Computed values

NbIn (space group P2$_{1}$/m)
functional: PBEsol+DMFT
electronic heat capacity coefficient: 1.828 mJ/(mol K²)

Ti$_{6}$C$_{3}$S$_{2}$ (space group C2/m), ε$_{biax}$ = -2% in the (100) plane
functional: PBEsol+DMFT
electronic heat capacity coefficient: 13.04 mJ/(mol K²)